- Au2InTe3 (Cc): r²SCAN+rVV10 elastic stiffness constant C11 78.0 GPa, elastic stiffness constant C12 46.5 GPa, elastic stiffness constant C13 44.9 GPa, elastic stiffness constant C22 76.8 GPa, elastic stiffness constant C23 46.0 GPa, elastic stiffness constant C33 78.9 GPa
- Ba2S4Ti (Pnma), Ta_Ti, in the growth limit that most favours this defect: r²SCAN+rVV10 with HSE06 band edges (remark: further charges may be stable) formation energy for EF in the middle of the band gap 0.08 eV
- C4H8N2O4 (C2/m): rVV10 lowest optical phonon frequency at Γ (imaginary shown as negative) 85.79 1/cm
- TiVGe (P4/nmm), +1.2% shear strain between [001] and [110]: PET-MAD-S 1.6 (machine-learned potential) strain-induced change in total energy 0.481 meV per atom, shear stress component 0.853 GPa